DFT results

We ran r2SCAN meta-GGA on Ba2LaRhO6 in Fm-3m and found that its highest-frequency O NQR line is 1.08 MHz. When monoclinic intermetallic Ba3Mg2Zn4 in C2/m is calculated with r2SCAN meta-GGA, the average QTAIM atomic volume of Ba is 34.3 Å^3, the average QTAIM atomic volume of Mg is 15.1 Å^3 and the average QTAIM atomic volume of Zn is 36.3 Å^3.